Computed values

We ran DFT (r2SCAN) on rhombohedral ordered Mg$_{0.2}$Hg$_{0.8}$Se$_{0.4}$Te$_{0.6}$ in No. 160 and found that its density ρ is 6.938 g/cm³, its average distance from each atom to its closest neighbor is 2.744 Å, its cell length a is 4.530 Å, its c is 55.24 Å and its average Hg-site bond length (4 nearest neighbors) is 2.770 Å.

When monoclinic Cu$_{2}$ZnSiSe$_{2}$S$_{2}$ in No. 5 is calculated with hybrid DFT (HSE06), the optical permittivity ε$_{opt}$ is 6.56, the refractive index n is 2.56, the linear birefringence is 0.064, the reflectance in the transparent region below the gap is 0.192 and the electronic polarisability is 24.1 Å³ per formula unit.

When the rock-salt MgO (100)/chalcopyrite AgInTe$_{2}$ (001) interface is calculated with r²SCAN+rVV10, the work of separation is 0.205 J m⁻², the minimum atom–atom distance between film and substrate is 3.06 Å and the interface dipole (ID) is -0.327 eV.

We ran r²SCAN+rVV10 on monoclinic Ca$_{2}$LaInTe$_{4}$ in No. 10 and found that its ω$_{p}$ is 0.25 eV, its RMS Fermi velocity is 1.75 ×10⁵ m/s, its ω$_{p}$,min is 0.11 eV, its largest intraband plasma frequency is 0.31 eV and its electrical resistivity times electron mean free path (ρ·λ) for transport along the best axis is 996 ×10⁻¹⁶ Ω m².

We ran r²SCAN+rVV10 on monoclinic BaYbI$_{4}$ in No. 10 and found that its energy above the ground-state hull is 74 meV/atom, its atomisation energy per atom is 3.56 eV/atom, its density ρ is 4.98 g/cm³ and its heat of formation with spin-orbit effects included is -1.809 eV/atom.

When Fe2Pt3Pd7 in C2/m (+1.8% shear strain between [010] and [100]) is calculated with DFT (r2SCAN), the magnetization M is 0.82 μB/atom.

We ran r²SCAN+rVV10 on cubic Cs$_{3}$BiSe$_{3}$ in No. 198 and found that its magnetization M is 0.00 μB/atom.

When SrCuGe in P-6m2 is calculated with DFT (r2SCAN), the real relative permittivity (n² − k²) at 633 nm is -6.5 and the ε″(633 nm) is 9.2.